Computed values

| crystal | space group | functional | reflectance (λ = 450 nm) [%] | reflectance (λ = 550 nm) [%] | reflectance (λ = 633 nm) [%] | reflectance (λ = 650 nm) [%] |
|---|---|---|---|---|---|---|
| LaNiRhSi2 | P4/nmm, no. 129 | r2SCAN meta-GGA | 48 | 47 | 44 | 44 |